{"formula": "tetragonal TlSe", "sg": "I4/mcm", "xc": "r²SCAN and r²SCAN+rVV10", "highest longitudinal-optic (LO) polar mode frequency [1/cm]": 178}
{"formula": "stannite Ag2CdGeSe4", "sg": "I-42m", "xc": "r²SCAN + spin-orbit coupling", "remark": "The undoped crystal's own electrons and holes change the coefficient by 10 μV/K or more up to 10¹⁹ per cm³ at 600 K and up to 10²⁰ at 900 K, and the second set's often at heavier doping and lower temperature too. Those values, of which some even have their sign reversed, hang on the gap, and on giving electrons and holes the same relaxation time. r2SCAN usually makes a gap too narrow. HSE06 gives these bands a gap of 0.81 eV", "300 K thermoelectric power (TEP) without doping [uV/K]": -366, "600 K thermoelectric power (TEP) without doping [uV/K]": -181, "900 K thermoelectric power (TEP) without doping [uV/K]": -124}
{"formula": "LaTaN2O", "sg": "Fmmm", "case": "started as Fmmm", "xc": "mBJ", "50th-percentile optical transition energy [eV]": 5.498}
{"formula": "C16H16O14U", "sg": "P-1", "xc": "r²SCAN+rVV10 shifted to the HSE06 gap", "photon energy hν at the 1 per micron onset of direct absorption [eV]": 3.47, "calculated offset of the absorption onset above the band gap [eV]": 0.56, "photon energy hν at the 10 per micron onset of direct absorption [eV]": 4.00, "direct optical absorption coefficient α at λ = 589 nm [per μm]": 0.00, "η_max of an ideal 0.5 μm thick solar cell (direct transitions only) [%]": 1.8}
{"formula": "Al2Se2S", "sg": "Imm2", "xc": "r²SCAN+rVV10", "RMS atomic displacement (S, a axis, 298 K) [Å]": 0.140, "b-axis RMS displacement of S at 298 K [Å]": 0.101, "rms thermal displacement of S atoms parallel to c at 298 K [Å]": 0.099}
{"formula": "Ba5Mn3O12F", "sg": "P63/m", "xc": "r²SCAN+U", "energy above the convex hull [meV per atom]": 0.0, "volumetric mass density [g/cm3]": 4.81}
{"formula": "Cu2GeTe2.267Se0.733", "sg": "Imm2", "case": "random substitutional alloy", "xc": "r²SCAN+rVV10", "average volume per atom [Å3/atom]": 25.1}
{"formula": "half-Heusler MgCuSb", "xc": "r2SCAN", "phonon energy at 50% accumulation of the 77 K electrical resistivity [meV]": 12}
{"formula": "Y2PtZn", "sg": "Amm2", "xc": "r2SCAN", "resistivity–mean free path product along the worst axis [×10⁻¹⁶ Ω m²]": 25.0}
{"formula": "Y3IrO6", "sg": "R-3", "case": "T = 600 K", "xc": "r2SCAN", "lattice heat conductivity [W m-1 K-1]": 4.2, "lattice thermal conductivity κ_pure of isotopically pure material [W m-1 K-1]": 4.2, "κph with boundary scattering for 100 nm grains [W m-1 K-1]": 3.1, "phonon thermal diffusivity [mm²/s]": 1.4, "CV per unit volume [MJ/(m³ K)]": 2.88, "heat-capacity-weighted anharmonic phonon linewidth as a percentage of frequency": 3.2}
{"formula": "wolframite-type ScTaO4", "sg": "P2/c", "case": "Mg substitutional on Sc, at the chemical potential limit most favorable to the defect", "xc": "r²SCAN with HSE06 band edges", "remark": "further charges may be stable", "formation energy E_f of the defect with charge +1 for a Fermi level at the top of the valence band [eV]": 1.04, "formation energy E_f of the defect with charge 0 for a Fermi level at the top of the valence band [eV]": 1.60, "formation energy E_f of the defect with charge -1 for a Fermi level at the top of the valence band [eV]": 2.63}
{"formula": "MgOsO4", "sg": "Cmmm", "xc": "r2SCAN", "shear elastic modulus [GPa]": 86, "Young's modulus of elasticity [GPa]": 221}
{"formula": "In2Te3", "sg": "C2/m", "observed": "In2Te3 (F-43m): cohesive energy 2.72 eV per atom (heats of formation), density 5.8 g/cm³; In2Te3 (ZnS type, F-43m): formation enthalpy -199 kJ/mol (298 K)", "xc": "r²SCAN+rVV10", "energy above the convex hull [meV per atom]": 89, "cohesive energy [eV per atom]": 2.89, "volumetric mass density [g/cm3]": 5.73, "formation energy with SOC [eV per atom]": -0.328}
{"formula": "CeBr2Cl", "sg": "P21/m", "xc": "r²SCAN+U", "E_f [eV per atom]": -2.41}
{"formula": "Bi12TiO20", "sg": "I23", "case": "Sn substitutional on Bi, at the chemical potential limit most favorable to the defect", "xc": "r²SCAN with HSE06 band edges", "formation energy E_f of the defect with charge 0 for a Fermi level at the top of the valence band [eV]": 1.89, "formation energy E_f of the defect with charge -1 for a Fermi level at the top of the valence band [eV]": 3.65}
{"formula": "2H-YCuO2", "sg": "P63/mmc", "case": "C on O's site", "xc": "r²SCAN with HSE06 band edges", "remark": "further charges may be stable", "zero-phonon line (ZPL) for hole capture at q = -1 [eV]": 2.20, "E_rel (h⁺ capture at q = -1) [eV]": 0.51, "average phonon energy for hole capture in charge state -1 [meV]": 51, "lower limit of the Huang-Rhys parameter for hole capture at q = -1": 9.9, "classical activation energy for non-radiative capture of a hole by the defect with charge -1 [eV]": 1.41, "peak emission energy Eem for hole capture at charge -1 (if radiative) [eV]": 1.69}
{"formula": "Sr0.125Ca0.875SnO3", "sg": "Pnma", "case": "random substitutional alloy", "xc": "HSE06", "calculated Eg^SOC [eV]": 4.08, "calculated minimum direct band gap [eV]": 4.29, "calculated bandgap bowing coefficient b [eV]": 0.23}
{"formula": "Mn3Ge", "sg": "I4/mmm", "observed": "ordered moment 1.9 μB (D0_22, for Mn, 298 K, composition Mn3.4Ge, site II)", "xc": "r2SCAN", "remark": "not the ground state; doubtful: it relaxed to a cell whose proportions differ from the given one's by over 8%", "electronic DOS in a window of about ±0.2 eV centered on the Fermi energy [states/eV per atom]": 0.666, "⟨vF⟩ [10⁵ m/s]": 3.751, "spin polarisation in the vicinity of the Fermi level [%]": -36.70, "highest spin magnetic moment among all atomic sites [μ_B]": 3.551}
{"formula": "moncheite (PtTe2)", "xc": "r²SCAN+rVV10", "energy barrier for interlayer sliding [meV/Å^2]": 7.90, "interlayer slip barrier (harder-to-shear interface if there are two) [meV/Å^2]": 7.90}
{"formula": "Na2CaHfTe4", "sg": "P2/m", "case": "under 4 GPa", "xc": "r2SCAN", "remark": "without LO-TO splitting", "maximum zone-center phonon frequency (no LO-TO splitting) [1/cm]": 233}
{"formula": "Mg2RhAg2", "sg": "Cmmm", "xc": "r2SCAN", "unscreened plasma frequency [eV]": 5.88, "Fermi velocity vF (rms) [×10⁵ m/s]": 9.42, "figure of merit ρ0λ [×10⁻¹⁶ Ω m²]": 14.0, "smallest intraband plasma frequency [eV]": 5.63, "largest principal value of ωp [eV]": 6.23, "ρλ product along the best axis [×10⁻¹⁶ Ω m²]": 13.8}
{"formula": "FeAs4", "sg": "C222_1", "case": "N substitutional on As, 8c site (0.22, 0.48, 0.7), most favorable growth conditions for this defect", "xc": "r²SCAN with HSE06 band edges", "formation energy E_f of the defect with charge +1 for a Fermi level at the top of the valence band [eV]": 2.29, "formation energy E_f of the defect with charge 0 for a Fermi level at the top of the valence band [eV]": 3.02, "formation energy E_f of the defect with charge -1 for a Fermi level at the top of the valence band [eV]": 4.09, "formation energy E_f of the defect with charge -2 for a Fermi level at the top of the valence band [eV]": 6.21}
{"formula": "MgAl2S4/MoSe2 vdW heterojunction", "xc": "r²SCAN+rVV10 with HSE06 band edges", "conduction-band offset (MgAl2S4 minus MoSe2) [eV]": 0.891}
{"formula": "Rb2PaNpO6", "sg": "P4/mmm", "xc": "r2SCAN", "average electron effective mass [m_e]": 7.50}
{"formula": "C5FeO5", "sg": "C2/c", "case": "under 2 GPa", "xc": "HSE06+BSE", "optical gap (lowest bright exciton) [eV]": 2.609}
{"formula": "SrAu4", "sg": "I4/mmm", "xc": "r2SCAN", "5d orbital population per Au atom (occupied states)": 9.8, "Au 5d-band center vs. EF (occupied states) [eV]": -4.15}
{"formula": "TaW5Mo2", "sg": "Pbam", "xc": "r2SCAN", "unscreened Drude ħω_p [eV]": 6.72, "lowest bare plasma energy over all polarisations [eV]": 6.53, "ħω of the lowest plasmon [eV]": 15.54, "Q_LSP (−ε′/ε″) at 633 nm": 0.08, "opaque-surface solar absorptance α_sol [%]": 37, "visible transmittance T_vis at a film thickness of 10 nm [%]": 20}
{"formula": "GeAsTe", "sg": "Pnna", "case": "T = 600 K", "xc": "r²SCAN+rVV10", "lattice heat conductivity [W m-1 K-1]": 1.1, "lattice thermal conductivity κ_pure of isotopically pure material [W m-1 K-1]": 1.1, "κph with boundary scattering for 100 nm grains [W m-1 K-1]": 0.86, "phonon thermal diffusivity [mm²/s]": 0.80, "CV per unit volume [MJ/(m³ K)]": 1.39, "heat-capacity-weighted anharmonic phonon linewidth as a percentage of frequency": 2.2}
{"formula": "B5N4P", "sg": "I-4", "xc": "PBEsol", "E_f [eV per atom]": -0.85}
{"formula": "Ti4VN5", "sg": "C2/m", "xc": "PBEsol", "volumetric mass density [g/cm3]": 5.69, "decomposition energy (negative if stable) [meV per atom]": 39, "electronic density of states at the Fermi level N(EF) [per eV per atom]": 0.45}
{"formula": "GaSnNO4", "sg": "Pmn2_1", "xc": "r²SCAN+rVV10", "decomposition energy (negative if stable) [meV per atom]": 34, "cohesive energy [eV per atom]": 4.84}
{"formula": "ZrPt3", "sg": "P6_3/mmc", "xc": "r2SCAN", "Pt–Pt nearest-neighbor distance [Å]": 2.80, "shortest Zr–Pt bond length [Å]": 2.84}